Calculated properties

C6H8B2Te4 in P-1 by rVV10 → unit cell volume (Z = 1) 322.7 Å³, volume per atom 16.13 Å³
BaCF in C2/m by SevenNet-l3i5 (machine-learned potential) → unit cell volume 272.7 Å³, number of formula units Z 4, volume per atom 22.73 Å³
BaAuNiGa in R3m by GAM → unit cell volume (hexagonal axes) 304.5 Å³, number of atoms in the cell 12
Ba2SbBr in R-3m by r²SCAN+rVV10 → unit cell volume (hexagonal axes, Z = 3) 498.7 Å³
Nb2SiO7 in P-1 by DFT-r2SCAN → unit cell volume 512.8 Å³, number of atoms in the cell 40
TiRh4Zn2Al in P4/mmm by DFT-PBEsol → unit cell volume (8 atoms) 106.8 Å³
Hg4S3Se in Pm by DFT-r2SCAN → unit cell volume 216.3 Å³, number of formula units Z 1
Au2SiSb in R3m by DFT-PBEsol → unit cell volume (hexagonal axes, Z = 3) 243.6 Å³
CeVO4F in C2/m by r²SCAN+U → unit cell volume 434.6 Å³, number of atoms in the cell 28
Sr2ZrSnO6 in P4/mbm by MACE-MPA-0 (machine-learned potential) → unit cell volume 280.6 Å³, number of atoms in the cell 20, volume per atom 14.03 Å³
γ-titanium aluminide by MEAM (force field) → unit cell volume (Z = 1) 33.10 Å³, volume per atom 16.55 Å³
Ti8Ru8Ir8Ga7Si in F-43m by DFT-r2SCAN → unit cell volume (128 atoms) 1786 Å³